vacancy-ordered double perovskite Rb₂PdBr₆ was studied in r²SCAN+rVV10, where its volume of the conventional unit cell (36 atoms) equals 1100 Å³.
Pd₉ZnSb₂ (P4/mmm, tetragonal) was studied in PBEsol, where its volume of the conventional unit cell equals 183.6 Å³, its number of formula units Z equals 1 and its volume per atom equals 15.30 Å³.
Sr₃AlN₃ (P2₁/c, monoclinic) was studied in r²SCAN+rVV10, where its volume of the conventional unit cell equals 929.6 Å³ and its number of formula units Z equals 8.
NiTe (Cmcm, orthorhombic) was studied in r²SCAN+SOC, where its volume of the conventional unit cell equals 156.1 Å³ and its number of formula units Z equals 4.
Mn₁₆TeSe₁₅ (I-43m, cubic) was studied in HSE06, where its volume of the conventional unit cell (64 atoms) equals 1676 Å³.
Mg₃Hg₃Se₅Te (C2/m, monoclinic) was studied in MACE-MPA-0 (machine-learned potential), where its volume of the conventional unit cell (24 atoms) equals 576.9 Å³.
Within PBEsol, Ca₃Pd₂ (Immm, orthorhombic) is found to have a volume of the conventional unit cell (10 atoms) of 246.1 Å³.
Mg₃TiPt₄ (P4/mmm, tetragonal) was studied in r²SCAN, where its volume of the conventional unit cell (Z = 1) equals 123.9 Å³.
NaTlIrF₆ (P-31c, trigonal) was studied in r²SCAN, where its volume of the conventional unit cell (18 atoms) equals 327.6 Å³.
Ag₃Pd₃Sn₂ (Pmm2, orthorhombic) was studied in PET-OMat-S (machine-learned potential), where its volume of the conventional unit cell equals 141.2 Å³ and its number of formula units Z equals 1.
Cd₂SnGeAs₄ (I-42m, tetragonal) was studied in PBEsol, where its volume of the conventional unit cell (16 atoms) equals 423.3 Å³.
normal spinel CoGa₂O₄ was studied in r²SCAN, where its volume of the conventional unit cell equals 580.2 Å³ and its number of formula units Z equals 8.
Within PBEsol, CdHg₄S₂Se₃ (Cm, monoclinic) is found to have a volume of the conventional unit cell (20 atoms) of 548.1 Å³ and a volume per atom of 27.41 Å³.
Ca₂MgZn₃ (P4₁32, cubic) was studied in r²SCAN, where its volume of the conventional unit cell equals 511.0 Å³ and its number of atoms in the cell equals 24.
α-TeO2 (P41212) was studied in PBE, where its volume of the conventional unit cell (12 atoms) equals 191.2 Å³ and its volume per atom equals 15.93 Å³.
Mg₂FeH₆ (Fm-3m, cubic) was studied in r²SCAN, where its volume of the conventional unit cell (Z = 4) equals 255.2 Å³ and its volume per atom equals 7.090 Å³.